First-principles data

crystal & space group & case & theory & surface electron affinity [eV] \\
\hline
Bi$_2$W$_2$O$_9$ (100) & No. 60 & half a plane of O termination above O and W, from the bulk band edges & r2SCAN & 5.45 \\